Calculated properties

We ran DFT-r2SCAN on Y6PtZn5 [Cmmm] and found that its electrons per atom (filled shells, Y 4d) is 2.4, its band centre from the Fermi level (filled shells, Y 4d) is -1.98 eV, its electrons per atom (filled shells, Pt 5d) is 9.0, its band centre from the Fermi level (filled shells, Pt 5d) is -3.55 eV, its electrons per atom (filled shells, Zn 3d) is 9.9 and its band centre from the Fermi level (filled shells, Zn 3d) is -7.27 eV.

We ran r²SCAN+U on La4Mo2O11 [P42/n] and found that its electrons per atom (filled shells, O 2p) is 4.8 and its band centre from the valence band top (filled shells, O 2p) is -3.04 eV.

When Y6Co2In [Immm] is calculated with DFT-r2SCAN, the electrons per atom (filled shells, In 5p) is 2.7 and the band centre from the Fermi level (filled shells, In 5p) is -1.63 eV.

We ran r²SCAN+rVV10 on CuIn2Te4 [C2/m] and found that its electrons per atom (filled shells, Cu 3d) is 9.7, its band centre from the Fermi level (filled shells, Cu 3d) is -2.81 eV, its electrons per atom (filled shells, In 5s) is 1.2, its band centre from the Fermi level (filled shells, In 5s) is -6.13 eV, its electrons per atom (filled shells, In 5p) is 1.7 and its electrons per atom (filled shells, Te 5s) is 1.8.